First-principles data

## Y₈InAl₂ (Immm, no. 71)
r²SCAN results
number of 3p electrons per aluminum atom in filled states: 2.5
band center ε_3p − EF of occupied Al states: -1.66 eV

## filled skutterudite EuFe₄Sb₁₂
r²SCAN results
volume scaling exponent of the magnetic moment: 2.09
K: 73.4 GPa

## AuIF₆ (Fm3̄m, no. 225)
vdW-DF3-opt2 results
calculated electronic band gap: 0.5 eV

## PtMnO₂ (R3̄m, no. 166)
r²SCAN results
mean atomic volume: 12 Å3/atom